Computed values

Cu2TiTe3 in C2/m by DFT-PBEsol → unit-cell volume 537.4 Å³, number of atoms in the cell 24, volume per atom 22.39 Å³
InGaPAs in Pmm2, No. 25 by DFT-PBE → unit-cell volume (4 atoms) 100.1 Å³
Sc2OSeF2 in R-3m, No. 166 by DFT-PBEsol → unit-cell volume (hexagonal axes, Z = 6) 466.5 Å³
BaCaSn in Pnma, No. 62 by DFT-r2SCAN → unit-cell volume (Z = 4) 457.8 Å³
NiAs-type chromium monotelluride in P63/mmc, No. 194 by DFT-PBE → unit-cell volume (4 atoms) 91.90 Å³
Ag4In3 in I4/mmm, No. 139 by DFT-PBEsol → unit-cell volume 271.6 Å³, number of formula units Z 2
Gd3O4I in I-4m2, No. 119 by DFT-r2SCAN → unit-cell volume (16 atoms) 321.6 Å³
Na2LaO(PO4) in Pna21 by DFT-PBEsol → unit-cell volume (36 atoms) 491.8 Å³
ordered In0.5Al0.5N in Pmn21, No. 31 by DFT-r2SCAN → unit-cell volume (8 atoms) 102.0 Å³, volume per atom 12.75 Å³
InB2N2Sb in Cm, No. 8 by DFT-PBEsol → unit-cell volume 497.5 Å³, number of formula units Z 4
Co2Si (dicobalt silicide) in Pnma, No. 62 by DFT-r2SCAN → unit-cell volume 125.0 Å³, number of formula units Z 4, volume per atom 10.42 Å³
Ru4GeSi3 in R3, No. 146 by DFT-PBEsol → unit-cell volume (hexagonal axes) 316.8 Å³, number of formula units Z 3
ZrPdGeSi in Pmn21, No. 31 by SG4 → unit-cell volume 128.8 Å³, number of formula units Z 2
MoMnHgAl9 in P-6m2, No. 187 by DFT-PBE → unit-cell volume 203.9 Å³, number of atoms in the cell 12
Ba2Sb in I4/mmm, No. 139 by DFT-HSE06 → unit-cell volume (12 atoms) 523.2 Å³, volume per atom 43.60 Å³
B5N2As3 in Imm2, No. 44 by PET-MAD-S 1.6 (machine-learned potential) → unit-cell volume (20 atoms) 204.4 Å³, volume per atom 10.22 Å³
TiGe2 (titanium digermanide) in P6222, No. 180 by DFT-PBEsol → unit-cell volume (Z = 3) 139.3 Å³
Ca4N2HI in R-3m, No. 166 by DFT-PBEsol → unit-cell volume (hexagonal axes, 24 atoms) 450.0 Å³
HfNbB4 in P6/mmm, No. 191 by DFT-r2SCAN → unit-cell volume (Z = 1) 57.24 Å³
ScPtCoIn in F-43m, No. 216 by GAM → unit-cell volume 273.8 Å³, number of atoms in the cell 16
K2SiSe3 in C2/m, No. 12 by r2SCAN+rVV10 → unit-cell volume 722.9 Å³, number of atoms in the cell 24, volume per atom 30.12 Å³
Mg6RuS6O2 in I4/mmm, No. 139 by DFT-HSE06 → unit-cell volume (Z = 2) 501.8 Å³
AuPSe2 in Pm, No. 6 by optB88-vdW → unit-cell volume 102.8 Å³, number of atoms in the cell 4
BaSr6Ca5 in C2/m, No. 12 by DFT-r2SCAN → unit-cell volume (Z = 2) 1243 Å³
Zr3SiC in Pm-3m, No. 221 by DFT (LDA) → unit-cell volume (Z = 1) 84.74 Å³, volume per atom 16.95 Å³
Ba2Mg4GaSi3 in P-4m2, No. 115 by DFT-r2SCAN → unit-cell volume (Z = 1) 245.6 Å³, volume per atom 24.56 Å³
NiAg3 in P4/nmm, No. 129 by PET-OMat-S (machine-learned potential) → unit-cell volume 127.9 Å³, number of atoms in the cell 8, volume per atom 15.99 Å³
Sc2Ge2Se5 in Cm, No. 8 by PET-OMat-S (machine-learned potential) → unit-cell volume (18 atoms) 436.5 Å³, volume per atom 24.25 Å³
SnSiO4 in P321, No. 150 by rigid-ion Morse (force field) → unit-cell volume 495.3 Å³, number of formula units Z 4
Mn3Au3Sn2 in Amm2, No. 38 by DFT-PBE → unit-cell volume (Z = 2) 294.3 Å³, volume per atom 18.39 Å³
FeNb2O6 (iron(II) niobate) in P1, No. 1 by r2SCAN+U → unit-cell volume 112.0 Å³, number of atoms in the cell 9
Ti2CoPt2Si4 in P-3m1, No. 164 by DFT (LDA) → unit-cell volume (9 atoms) 136.3 Å³